Calculated properties

We ran DFT (r2SCAN) on HfTaFeCo in F-43m and found that its average net Bader charge per Hf atom is 1.42 e, its average net Bader charge per Ta atom is 0.72 e, its average net Bader charge per Fe atom is -1.08 e and its average net Bader charge per Co atom is -1.06 e.
When Tl8TeCl6 in R-3 is calculated with r2SCAN+rVV10, the average net Bader charge per Tl atom is 0.64 e, the average net Bader charge per Te atom is -0.81 e and the average net Bader charge per Cl atom is -0.72 e.
We ran DFT (r2SCAN) on SrEuAg2Te2F2 in P4mm and found that its average net Bader charge per Ag atom is 0.15 e, its average net Bader charge per Sr atom is 1.62 e, its average net Bader charge per Eu atom is 1.58 e, its average net Bader charge per Te atom is -0.88 e and its average net Bader charge per F atom is -0.87 e.
When cadmium pyrovanadate in P-1 is calculated with DFT (r2SCAN), the average net Bader charge per Cd atom is 1.44 e, the average net Bader charge per V atom is 2.28 e and the average net Bader charge per O atom is -1.06 e.
We ran DFT (r2SCAN) on Sr2Pd6AlP in R-3m and found that its average net Bader charge per Sr atom is 1.45 e, its average net Bader charge per Pd atom is -0.75 e, its average net Bader charge per Al atom is 1.81 e and its average net Bader charge per P atom is -0.22 e.
We ran DFT (r2SCAN) on Sr3Ag2Al7 in R-3m and found that its average net Bader charge per Sr atom is 1.26 e, its average net Bader charge per Ag atom is -1.31 e and its average net Bader charge per Al atom is -0.17 e.
We ran DFT (r2SCAN) on Sc4AsTe3 in Cmmm and found that its average net Bader charge per Sc atom is 1.56 e, its average net Bader charge per As atom is -2.02 e and its average net Bader charge per Te atom is -1.41 e.
When Sr2PdRhO6 in C2/m is calculated with DFT (r2SCAN), the average net Bader charge per Sr atom is 1.63 e, the average net Bader charge per Pd atom is 1.41 e, the average net Bader charge per Rh atom is 1.66 e and the average net Bader charge per O atom is -1.06 e.
We ran DFT (r2SCAN) on Gd3SbO7 in Cmcm and found that its average net Bader charge per Gd atom is 2.18 e, its average net Bader charge per Sb atom is 3.07 e and its average net Bader charge per O atom is -1.37 e.
When CaPbCr2O8 in P-3m1 is calculated with DFT (r2SCAN), the average net Bader charge per Ca atom is 1.67 e, the average net Bader charge per Pb atom is 1.59 e, the average net Bader charge per Cr atom is 2.20 e and the average net Bader charge per O atom is -0.96 e.
When CaZn2Sn2 in P4/nmm is calculated with DFT (r2SCAN), the average net Bader charge per Ca atom is 1.44 e, the average net Bader charge per Zn atom is -0.12 e and the average net Bader charge per Sn atom is -0.60 e.
When FePd8In2 in Immm is calculated with DFT (r2SCAN), the average net Bader charge per Fe atom is 0.85 e, the average net Bader charge per Pd atom is -0.30 e and the average net Bader charge per In atom is 0.78 e.
When Ba2Ag4Bi3Sb in P-4m2 is calculated with r2SCAN+rVV10, the average net Bader charge per Ba atom is 1.32 e, the average net Bader charge per Ag atom is -0.26 e, the average net Bader charge per Bi atom is -0.41 e and the average net Bader charge per Sb atom is -0.36 e.
We ran DFT (r2SCAN) on Hf3PdPt2ZnIn2 in Amm2 and found that its average net Bader charge per Hf atom is 1.75 e, its average net Bader charge per Pd atom is -1.22 e, its average net Bader charge per Pt atom is -2.02 e, its average net Bader charge per Zn atom is -0.05 e and its average net Bader charge per In atom is 0.04 e.
We ran DFT (r2SCAN) on Fe14IrGa in Cmmm and found that its average net Bader charge per Fe atom is 0.09 e, its average net Bader charge per Ir atom is -1.24 e and its average net Bader charge per Ga atom is -0.02 e.
When La2GaGe3 in Fmmm is calculated with DFT (r2SCAN), the average net Bader charge per La atom is 1.45 e, the average net Bader charge per Ga atom is -0.42 e and the average net Bader charge per Ge atom is -0.82 e.
When BaBiO(AsO4) in P-1 is calculated with DFT (r2SCAN), the average net Bader charge per Ba atom is 1.66 e, the average net Bader charge per Bi atom is 1.94 e, the average net Bader charge per As atom is 2.79 e and the average net Bader charge per O atom is -1.28 e.
When Ba5SrAu4 in C2/m is calculated with DFT (r2SCAN), the average net Bader charge per Ba atom is 0.92 e, the average net Bader charge per Sr atom is 1.39 e and the average net Bader charge per Au atom is -1.50 e.
We ran r2SCAN+U on Co2(TeO3)F2 in Pnma and found that its average net Bader charge per Co atom is 1.50 e, its average net Bader charge per Te atom is 2.38 e, its average net Bader charge per O atom is -1.25 e and its average net Bader charge per F atom is -0.81 e.
We ran DFT (r2SCAN) on FrNaPbF6 in P312 and found that its average net Bader charge per Fr atom is 0.97 e, its average net Bader charge per Na atom is 0.91 e, its average net Bader charge per Pb atom is 2.48 e and its average net Bader charge per F atom is -0.73 e.
We ran r2SCAN+U on Cu3RhF8 in P1 and found that its average net Bader charge per Cu atom is 1.24 e, its average net Bader charge per Rh atom is 1.65 e and its average net Bader charge per F atom is -0.67 e.
When Th2Re2Si2C in C2/m is calculated with DFT (r2SCAN), the average net Bader charge per Th atom is 1.77 e, the average net Bader charge per Re atom is -0.58 e, the average net Bader charge per Si atom is -0.44 e and the average net Bader charge per C atom is -1.50 e.
When MgPt5Si in P4/mmm is calculated with DFT (r2SCAN), the average net Bader charge per Mg atom is 1.67 e, the average net Bader charge per Pt atom is -0.66 e and the average net Bader charge per Si atom is 1.63 e.
We ran DFT (r2SCAN) on Np2Ti2O5S2 in I4/mmm and found that its average net Bader charge per Np atom is 2.05 e, its average net Bader charge per Ti atom is 2.27 e, its average net Bader charge per O atom is -1.24 e and its average net Bader charge per S atom is -1.23 e.